First-principles data

When conduction electrons in Ag5VS4F2 (Amm2, No. 38) is calculated with r2SCAN + spin-orbit coupling (remark: The undoped crystal's own electrons and holes change the coefficient by 10 μV/K or more up to 10¹⁹ per cm³ at 600 K and up to 10²⁰ at 900 K, and the second set's often at heavier doping and lower temperature too. Those values, of which some even have their sign reversed, hang on the gap, and on giving electrons and holes the same relaxation time. r2SCAN usually makes a gap too narrow. HSE06 gives these bands a gap of 1.10 eV), the max. power factor/τ (T = 300 K) is 4.4 ×10¹⁰ W/(m K² s), the max. power factor/τ (T = 600 K) is 15 ×10¹⁰ W/(m K² s) and the max. power factor/τ (T = 900 K) is 27 ×10¹⁰ W/(m K² s).
We ran PBEsol on the manganese silicide Mn8Si (I4/mmm, No. 139) and found that its cell volume per atom is 10.5 Å3/atom.